Computed values

| compound | space group | theory | result |
|---|---|---|---|
| Mn1 Sn2 Ta6 | P-62m, #189 | r²SCAN | minimum Ta–Mn interatomic distance 2.49 Å; minimum Ta–Sn interatomic distance 2.86 Å |
| Br8 O1 Ru2 | C2/m, #12 | r2SCAN+rVV10 | minimum Ru–O interatomic distance 1.79 Å; minimum Br–Br interatomic distance 2.33 Å; minimum Ru–Br interatomic distance 2.43 Å |
| Hf2 Ir1 | Fd-3m, #227 | r²SCAN | minimum Hf–Ir interatomic distance 2.70 Å |
| Cu1 Ni1 Sc1 Y1 | Amm2, #38 | r²SCAN | minimum Ni–Cu interatomic distance 2.56 Å; minimum Sc–Cu interatomic distance 2.69 Å; minimum Y–Ni interatomic distance 2.76 Å |
| Ag2 Cu1 S4 Sb1 | I-42m, #121 | r²SCAN | minimum Cu–S interatomic distance 2.31 Å; minimum Sb–S interatomic distance 2.41 Å; minimum Ag–S interatomic distance 2.54 Å |
| Al8 Er1 Fe4 | I4/mmm, #139 | r²SCAN | minimum Fe–Fe interatomic distance 2.50 Å; minimum Fe–Al interatomic distance 2.52 Å; minimum Er–Al interatomic distance 2.96 Å |
| Li3 S3 Y1 | R-3, #148 | r²SCAN | minimum Li–S interatomic distance 2.42 Å; minimum Y–S interatomic distance 2.73 Å |
| Co1 In1 Sn1 | F-43m, #216 | r²SCAN | minimum Co–In interatomic distance 2.67 Å; minimum Co–Sn interatomic distance 2.67 Å |
| C26H24N2O10S2Zn | P-1 | r2SCAN+rVV10 | minimum H–O interatomic distance 1.06 Å; minimum H–C interatomic distance 1.08 Å; minimum C–O interatomic distance 1.22 Å; minimum N–C interatomic distance 1.33 Å; minimum C–C interatomic distance 1.37 Å; minimum O–S interatomic distance 1.52 Å |
| I8 In2 Mn3 | C2/m, #12 | r2SCAN+U+rVV10 | minimum Mn–I interatomic distance 2.89 Å; minimum In–I interatomic distance 3.25 Å |
| monoclinic Rb2KInF6 | - | r²SCAN | minimum In–F interatomic distance 2.08 Å; minimum K–F interatomic distance 2.56 Å; minimum Rb–F interatomic distance 2.82 Å |
| Ga1 Mg1 Ni1 Sr1 | R3m, #160 | r²SCAN | minimum Ni–Ga interatomic distance 2.48 Å; minimum Mg–Ni interatomic distance 2.66 Å; minimum Sr–Mg interatomic distance 3.26 Å |
| Ag1 Au1 Pd4 | P2/c, #13 | r²SCAN | minimum Pd–Pd interatomic distance 2.77 Å; minimum Pd–Ag interatomic distance 2.79 Å; minimum Pd–Au interatomic distance 2.79 Å |
| Na2Cu2TeO6 | C2/m | r2SCAN+U | minimum Te–O interatomic distance 1.92 Å; minimum Cu–O interatomic distance 1.98 Å; minimum Na–O interatomic distance 2.30 Å |
| As2 Ba1 Zr1 | R3m, #160 | r2SCAN+rVV10 | minimum Zr–As interatomic distance 2.77 Å; minimum Ba–As interatomic distance 3.20 Å |
| Ga1 Sc1 Ti1 Zn1 | F-43m, #216 | r²SCAN | minimum Sc–Ga interatomic distance 2.81 Å; minimum Ti–Zn interatomic distance 2.81 Å |
| Ca1 Rb6 Te4 | P63mc, #186 | r2SCAN+rVV10 | minimum Ca–Te interatomic distance 3.03 Å; minimum Rb–Te interatomic distance 3.56 Å |
| Cs2 Ge1 Te4 Zn1 | I-42m, #121 | r2SCAN+rVV10 | minimum Ge–Te interatomic distance 2.62 Å; minimum Zn–Te interatomic distance 2.70 Å; minimum Cs–Cs interatomic distance 3.58 Å |
| H | Pa-3 | r2SCAN+rVV10 | minimum H–H interatomic distance 0.74 Å |
| K7Au5O2 | Immm | r²SCAN | minimum Au–O interatomic distance 2.01 Å; minimum K–O interatomic distance 2.54 Å; minimum K–Au interatomic distance 3.26 Å; minimum Au–Au interatomic distance 3.36 Å |
| Co2 La1 Mn1 | R-3m, #166 | r²SCAN | minimum Mn–Co interatomic distance 2.47 Å; minimum La–Co interatomic distance 2.74 Å |
| As2 Bi2 Pd7 Sb1 | I4/mmm, #139 | r²SCAN | minimum Pd–As interatomic distance 2.42 Å; minimum Pd–Bi interatomic distance 2.79 Å; minimum Pd–Sb interatomic distance 2.81 Å |
| Al1 La3 S7 Ti1 | P63, #173 | r²SCAN | minimum Al–S interatomic distance 2.24 Å; minimum Ti–S interatomic distance 2.54 Å; minimum La–S interatomic distance 2.90 Å |
| high-temperature hexagonal BaAl2O4 | - | r²SCAN | minimum Al–O interatomic distance 1.74 Å; minimum Ba–O interatomic distance 2.89 Å |